Crystal & Space group & Theory & Logarithmic mean energy of the phonons that couple in r2SCAN [meV] & London penetration depth without defects in r2SCAN [nm] & Coherence length without defects in r2SCAN [nm] & Spread of the superconducting gap over the Fermi surface in r2SCAN [%] & Product of λ and the phonons' mean square energy in r2SCAN [meV²] & Thermodynamic critical field at 0 K [mT] \\
\hline
C14 Laves phase ScTc$_2$ & P6$_3$/mmc & r2SCAN meta-GGA & 12.1 & 73 & 7 & 48 & 433 & 410 \\